Calculated properties

formula; symmetry; system; theory; remark; result
wurtzite ZnO; P63mc; N on O's site next to N on O's site; HSE; -; "pair binding energy (energy released on pairing) for E_F at midgap 1.88 eV; pair binding energy (energy released on pairing) for E_F at the CBM -0.47 eV; pair binding energy (energy released on pairing) for neutral pair from neutral constituents 0.16 eV"
β-Ga2O3; -; pair made of C incorporated on the O sublattice and In incorporated on the Ga sublattice; HSE; C_O–In_Ga(+4) may not be converged; pair binding energy (energy released on pairing) for (C_O-In_Ga)⁴⁺ from C_O⁴⁺ + In_Ga⁰ -0.46 eV
monoclinic O2Zr; P2_1/c; pair made of Hf incorporated on the Zr sublattice and the O vacancy; r²SCAN; -; "pair binding energy (energy released on pairing) for (Hf_Zr-V_O)²⁺ from Hf_Zr⁰ + V_O²⁺ 0.02 eV; pair binding energy (energy released on pairing) for (Hf_Zr-V_O)⁺ from Hf_Zr⁰ + V_O⁺ -0.05 eV; pair binding energy (energy released on pairing) for (Hf_Zr-V_O)⁰ from Hf_Zr⁰ + V_O⁰ -0.03 eV; pair binding energy (energy released on pairing) for (Hf_Zr-V_O)⁻ from Hf_Zr⁰ + V_O⁻ -0.05 eV"
monoclinic HfO2; P21/c; Si on Hf's site next to Sr on Hf's site; HSE; "some electrons of Si_Hf–Sr_Hf(-4) may be the host's own; some electrons of Si_Hf(-2) may be the host's own"; pair binding energy (energy released on pairing) for E_F at the CBM -0.24 eV
bixbyite In2O3; -; pair made of Mg incorporated on the In sublattice and W incorporated on the In sublattice; r²SCAN; -; pair binding energy (energy released on pairing) for (Mg_In-W_In)²⁺ from Mg_In⁻ + W_In³⁺ 1.27 eV
β-N4Si3; -; pair made of Hf incorporated on the Si sublattice and the N vacancy; PBE0; -; "pair binding energy (energy released on pairing) for (Hf_Si-V_N)³⁺ from Hf_Si⁰ + V_N³⁺ 1.00 eV; pair binding energy (energy released on pairing) for (Hf_Si-V_N)⁺ from Hf_Si⁰ + V_N⁺ 1.57 eV; pair binding energy (energy released on pairing) for (Hf_Si-V_N)⁰ from Hf_Si⁰ + V_N⁰ 2.28 eV; pair binding energy (energy released on pairing) for (Hf_Si-V_N)⁻ from Hf_Si⁰ + V_N⁻ 2.34 eV; pair binding energy (energy released on pairing) for (Hf_Si-V_N)²⁻ from Hf_Si⁻ + V_N⁻ 2.26 eV; pair binding energy (energy released on pairing) for (Hf_Si-V_N)³⁻ from Hf_Si⁻ + V_N²⁻ 1.81 eV"
zinc-blende GeSi; -; pair made of As incorporated on the Si sublattice and O in an interstitial position, ordered alloy; HSE; As_Si–O_i(+1) can rearrange into a lower defect; pair binding energy (energy released on pairing) for (As_Si-O_i)⁺ from As_Si⁺ + O_i⁰ 0.09 eV
HfZrO4; Pc; W on Hf's site next to interstitial H, an ordered alloy; PBE0; some electrons of W_Hf–H_i(-3) may be the host's own; pair binding energy (energy released on pairing) for (W_Hf-H_i)³⁻ from W_Hf²⁻ + H_i⁻ 0.47 eV
AsGa; -; pair made of O incorporated on the As sublattice and H in an interstitial position; HSE; -; "pair binding energy (energy released on pairing) for E_F at the VBM 0.86 eV; pair binding energy (energy released on pairing) for E_F at midgap 1.44 eV; pair binding energy (energy released on pairing) for neutral pair from neutral constituents 2.48 eV"
GaP; -; pair made of O incorporated on the P sublattice and the P vacancy; HSE; "O_P–v_P(-1) can rearrange into a lower defect; the host may rearrange around O_P–v_P(-1); O_P–v_P can rearrange into a lower defect; v_P can rearrange into a lower defect"; pair binding energy (energy released on pairing) for (O_P-V_P)⁻ from O_P⁰ + V_P⁻ 1.17 eV
HfSiO4; I41/amd; Al on Si's site next to B on Si's site; HSE; "the host may rearrange around Al_Si–B_Si(+1); Al_Si–B_Si can rearrange into a lower defect"; pair binding energy (energy released on pairing) for E_F at the VBM 0.34 eV
alpha-quartz O2Si; -; pair made of B incorporated on the Si sublattice and Hf incorporated on the Si sublattice; HSE; -; "pair binding energy (energy released on pairing) for E_F at midgap 0.27 eV; pair binding energy (energy released on pairing) for E_F at the CBM 0.27 eV; pair binding energy (energy released on pairing) for neutral pair from neutral constituents 0.44 eV"